DFT results

At the HSE06 with spin-orbit coupling level, Rb₄Pd₂PoSe₂S in Pmm2 shows a HSE06 band-gap energy (SOC included) of 0.53 eV, a HSE06 spin splitting at the valence band maximum of 449 meV, a VBM k-linear spin-splitting strength (HSE06+SOC) of 1.84 eV Å, a relative weight of the Rashba component in the HSE06 valence-band-edge spin texture of 50 %, a fraction of the valence-band-edge spin texture along a single axis (HSE06) of 100 % and an overall weight of one spin axis in the VB-edge spin texture with the HSE06 hybrid functional of 100 %. According to HSE06 with spin-orbit coupling, Cs₃RbPb₅Po(CO₃)₄F₄ in R3m has a HSE06 band-gap energy (SOC included) of 1.05 eV, a HSE06 spin splitting at the valence band maximum of 1068 meV, a valley splitting at the valence band maximum (HSE06) of 1068 meV and a difference between the minimum direct gap and the fundamental gap (HSE06+SOC) of 0.00 eV. At the HSE06 with spin-orbit coupling level, Cs2Pb3Po(CO3)2F2 in R3m shows a HSE06 band-gap energy (SOC included) of 1.14 eV, a HSE06 spin splitting at the valence band maximum of 877 meV, a spin splitting at the bottom of the conduction band with the HSE06 hybrid functional of 942 meV, a valley splitting at the valence band maximum (HSE06) of 877 meV and a difference between the minimum direct gap and the fundamental gap (HSE06+SOC) of 0.10 eV.